[DFT (r2SCAN)] Ag6IrF12 (silver iridium fluoride) in R-3: rms displacement along one axis at 298 K (Ag) = 0.141 Å, rms displacement along one axis at 298 K (Ir) = 0.115 Å, rms displacement along one axis at 298 K (F) = 0.170 Å
[DFT (r2SCAN)] o-Ni4B3: rms displacement along one axis at 298 K (Ni) = 0.064 Å, rms displacement along one axis at 298 K (B) = 0.071 Å
[r²SCAN+rVV10] PbIF in P4/nmm: rms displacement along one axis at 298 K (Pb) = 0.145 Å, rms displacement along one axis at 298 K (I) = 0.138 Å, rms displacement along one axis at 298 K (F) = 0.143 Å
[r²SCAN+rVV10] Sb2Si3O9 in P63/m: rms displacement along one axis at 298 K (Sb) = 0.080 Å, rms displacement along one axis at 298 K (Si) = 0.074 Å, rms displacement along one axis at 298 K (O) = 0.108 Å
[r²SCAN+U] MgFeGe2O6 in C2/c: rms displacement along one axis at 298 K (Mg) = 0.077 Å, rms displacement along one axis at 298 K (Fe) = 0.072 Å, rms displacement along one axis at 298 K (Ge) = 0.063 Å, rms displacement along one axis at 298 K (O) = 0.079 Å
[r²SCAN+U+rVV10] V2O3(OH)2 in C2/m: rms displacement along one axis at 298 K (V) = 0.089 Å, rms displacement along one axis at 298 K (O) = 0.093 Å, rms displacement along one axis at 298 K (H) = 0.147 Å
[r²SCAN+U] PdCrSbO6 in P42nm: rms displacement along one axis at 298 K (Pd) = 0.046 Å, rms displacement along one axis at 298 K (Cr) = 0.053 Å, rms displacement along one axis at 298 K (Sb) = 0.049 Å, rms displacement along one axis at 298 K (O) = 0.075 Å
[DFT (r2SCAN)] AuCd-type MoPt: rms displacement along one axis at 298 K (Mo) = 0.052 Å, rms displacement along one axis at 298 K (Pt) = 0.052 Å
[r²SCAN+U] MnInO3 in P63cm: rms displacement along one axis at 298 K (Mn) = 0.069 Å, rms displacement along one axis at 298 K (In) = 0.068 Å, rms displacement along one axis at 298 K (O) = 0.077 Å
[r²SCAN+U+rVV10] CdCl2-type CoCl2 in R-3m: rms displacement along one axis at 298 K (Co) = 0.116 Å, rms displacement along one axis at 298 K (Cl) = 0.114 Å
[r²SCAN+rVV10] BaCaZnP2 (barium calcium zinc phosphide) in Cmc21: rms displacement along one axis at 298 K (Ba) = 0.104 Å, rms displacement along one axis at 298 K (Ca) = 0.093 Å, rms displacement along one axis at 298 K (Zn) = 0.102 Å, rms displacement along one axis at 298 K (P) = 0.090 Å
[r²SCAN+rVV10] YBiS3 (yttrium bismuth sulfide) in P21/m: rms displacement along one axis at 298 K (Y) = 0.100 Å, rms displacement along one axis at 298 K (Bi) = 0.107 Å, rms displacement along one axis at 298 K (S) = 0.104 Å